Calculated properties

Crystal	Symmetry	Functional	Result
Cd5S3Se2	I-4m2	r2SCAN meta-GGA	cell volume 535.4 Å³; number of formula units Z 2
Pb4Te3Se	Pm-3m	DFT (PBEsol)	unit cell volume 256.1 Å³; number of formula units Z 1; volume per atom 32.01 Å³
SrCaZnN2	I4mm	r2SCAN meta-GGA	cell volume V 175.7 Å³; number of atoms in the cell 10
Ga3P2As	P-4m2	PBEsol+D3(BJ)	volume of the conventional unit cell 250.2 Å³; number of atoms in the cell 12